Formula	Space group	System	Method	Result
wurtzite GeC	P63mc	at 4.5 GPa	DFT (PBEsol)	dilatation ΔV/V -2.213 %
Fe3CuBe2Si2	P-4m2	-	r2SCAN meta-GGA	mean atomic volume 10 Å³/atom
Fr2KMnO4	P21/m, No. 11	-	r2SCAN+U	ρ 5.65 g cm⁻³
LiTi$_3$C$_2$	P6$_3$/mmc	-	r2SCAN meta-GGA	ΔE$_f$ -0.6 eV atom⁻¹
WPo$_3$O$_9$	P$\bar{3}$	-	r2SCAN meta-GGA	electronic contribution to the dielectric constant 5.63
rutile GeO$_2$	P4$_2$/mnm	-	rigid-ion Morse (force field)	lowest q = 0 optical phonon frequency ν$_{opt}$ (minus sign if imaginary) 217.8 1/cm
Ca3(BO3)As	R-3c	-	r2SCAN meta-GGA	r2SCAN starting-point direct band gap 2.42 eV
V$_3$IrB$_4$	I$\bar{4}$m2	-	r2SCAN meta-GGA	magnetization M 0.0 μB/atom
Cu	-	-	SCAN	density of states N(E) averaged over approximately E$_F$ ± 0.4 eV 0.304 states/eV per atom
CrThS3	Pnma	-	r2SCAN meta-GGA	magnetization M 0.0 μB/atom
CsInSn2S6	P-31m	-	r2SCAN meta-GGA	ΔE$_f$ -0.8 eV atom⁻¹
CoMnSe$_2$	Cm	-	r2SCAN meta-GGA	largest atomic magnetic moment 4.16 Bohr magnetons; saturation magnetisation μ_0M_s 0.28 T; unsigned degree of spin polarisation at E$_F$ 100 %; energetic preference for ferromagnetism over the lowest-lying alternative ordering -159 meV per magnetic atom